Simulation summary

Within PET-OMat-S (machine-learned potential), Co1 Ru3 Sc2 (space group #166) is found to have a volume of the conventional unit cell (hexagonal axes) of 281.9 Å³ and a number of formula units Z of 3.

AlB2-type HfB2 was studied in GGA-PBEsol, where its volume of the conventional unit cell equals 29.19 Å³ and its number of atoms in the cell equals 3.

Within r2SCAN meta-GGA, Al4 Ir1 Ni1 Rh2 (space group #123) is found to have a volume of the conventional unit cell of 103.8 Å³, a number of atoms in the cell of 8 and a volume per atom of 12.97 Å³.

As1 Bi4 Ga1 In4 (space group #44) was studied in PET-OMat-S (machine-learned potential), where its volume of the conventional unit cell (20 atoms) equals 735.0 Å³ and its volume per atom equals 36.75 Å³.

tetragonal Y2Ge2O7 was studied in r2SCAN meta-GGA, where its volume of the conventional unit cell (44 atoms) equals 576.4 Å³.

Al2 B1 P3 (space group #156) was studied in GGA-PBEsol, where its volume of the conventional unit cell equals 104.6 Å³ and its number of atoms in the cell equals 6.

Fe2 Ni6 P1 (space group #65) was studied in DFT-LDA, where its volume of the conventional unit cell (Z = 2) equals 190.4 Å³.

Within r2SCAN+rVV10, Cs2TeSe4 (space group Cmcm) is found to have a volume of the conventional unit cell of 977.5 Å³ and a number of atoms in the cell of 28.

scheelite ScVO4 was studied in SevenNet-0+D3(BJ) (machine-learned potential), where its volume of the conventional unit cell equals 254.5 Å³ and its number of formula units Z equals 4.

Within r2SCAN meta-GGA, Al1 Ga1 In2 Se4 (space group #23) is found to have a volume of the conventional unit cell of 418.7 Å³ and a number of atoms in the cell of 16.

Within r2SCAN+rVV10, At1 Br1 I1 (space group #2) is found to have a volume of the conventional unit cell of 528.0 Å³ and a number of formula units Z of 4.

Within r2SCAN meta-GGA, cubic NpPd3 is found to have a volume of the conventional unit cell of 70.24 Å³, a number of formula units Z of 1 and a volume per atom of 17.56 Å³.

Al1 Mo1 N2 Ta2 (space group #129) was studied in HSE03, where its volume of the conventional unit cell (12 atoms) equals 145.5 Å³.

Within r2SCAN+U, MgMn2F6 (space group P42/mnm) is found to have a volume of the conventional unit cell (18 atoms) of 223.0 Å³.

Within r2SCAN meta-GGA, Al1 Co1 Cu1 W1 (space group #99) is found to have a volume of the conventional unit cell of 50.62 Å³ and a number of formula units Z of 1.

NaCuGa2O4 (space group P-6m2) was studied in PBEsol+U, where its volume of the conventional unit cell equals 92.87 Å³ and its number of atoms in the cell equals 8.

Within MACE-MPA-0 (machine-learned potential), Ni1 Pt1 (space group #44) is found to have a volume of the conventional unit cell of 215.9 Å³, a number of formula units Z of 8 and a volume per atom of 13.49 Å³.

chalcopyrite AgGaSe2 was studied in N12, where its volume of the conventional unit cell equals 393.7 Å³, its number of atoms in the cell equals 16 and its volume per atom equals 24.61 Å³.

MgHgO2 (space group P3m1) was studied in r2SCAN meta-GGA, where its volume of the conventional unit cell equals 57.74 Å³ and its number of formula units Z equals 1.

Pa3 Sb1 (space group #221) was studied in r2SCAN meta-GGA, where its volume of the conventional unit cell equals 96.88 Å³ and its number of atoms in the cell equals 4.

Within MS-B86bl, C2 P1 Ta4 Zn1 (space group #187) is found to have a volume of the conventional unit cell of 110.8 Å³ and a number of atoms in the cell of 8.

Al2 Ta1 (space group #181) was studied in r2SCAN meta-GGA, where its volume of the conventional unit cell (9 atoms) equals 149.4 Å³ and its volume per atom equals 16.60 Å³.

Co3 Sn2 Ti2 (space group #160) was studied in r2SCAN meta-GGA, where its volume of the conventional unit cell (hexagonal axes) equals 318.2 Å³ and its number of atoms in the cell equals 21.

Within r2SCAN meta-GGA, H2 O3 P1 Rb1 Se1 (space group #8) is found to have a volume of the conventional unit cell of 256.8 Å³ and a number of atoms in the cell of 16.

Within r2SCAN+U, Fe3 Li2 O8 Ru1 (space group #186) is found to have a volume of the conventional unit cell of 286.2 Å³, a number of atoms in the cell of 28 and a volume per atom of 10.22 Å³.

Within PET-OMAD-S (machine-learned potential), hcp Zn (space group P63/mmc) is found to have a volume of the conventional unit cell (2 atoms) of 28.01 Å³.

Within r2SCAN+SOC, MgHfZn (space group P4/nmm) is found to have a volume of the conventional unit cell (6 atoms) of 114.8 Å³.

Within r2SCAN+rVV10, Cu15 La16 Mn1 Sb32 (space group #121) is found to have a volume of the conventional unit cell (128 atoms) of 3183 Å³.

Ge1 Ti2 (space group #129) was studied in r2SCAN meta-GGA, where its volume of the conventional unit cell (6 atoms) equals 97.45 Å³.

NiBi2O6 (space group P42/mnm) was studied in GGA-PBEsol, where its volume of the conventional unit cell equals 225.5 Å³, its number of formula units Z equals 2 and its volume per atom equals 12.53 Å³.

Cu1 Lu1 Si1 (space group #194) was studied in r2SCAN+SOC, where its volume of the conventional unit cell (6 atoms) equals 103.9 Å³.

SrGa (space group C2/m) was studied in WC, where its volume of the conventional unit cell (8 atoms) equals 261.8 Å³.